Simulation summary

We ran HSE06 with spin-orbit coupling where it matters, at 300 K on Ag3VO4 in C2/c and found that its density of states effective mass of holes calculated with the HSE06 hybrid functional is 2.37 m_0 and its electron density-of-states effective mass (HSE06) is 2.54 m_0.